formula	symmetry	system	method	remark	result	expt.
cubic Rb₂NaBiBr₆	Fm3̄m, No. 225	-	r2SCAN+rVV10	-	crystallographic density Dx 4.09 g/cc; decomposition energy (negative if stable) 38 meV atom⁻¹; cohesive energy 2.91 eV atom⁻¹	-
antifluorite lithium selenide	-	-	WC	-	calculated minimum direct energy gap 3.261 eV	-
orthorhombic TlHfF₅	Amm2, No. 38	-	r2SCAN	-	crystallographic density Dx 7.48 g/cc; decomposition energy (negative if stable) 182 meV atom⁻¹; cohesive energy 5.17 eV atom⁻¹	-
rock-salt lead selenide	-	under 4 GPa	PBEsol	without LO-TO splitting	top zone-centre optical mode 81 cm⁻¹	PbSe (rock-salt, Fm-3m) at ambient pressure: zone-centre TO phonon = 5.5 meV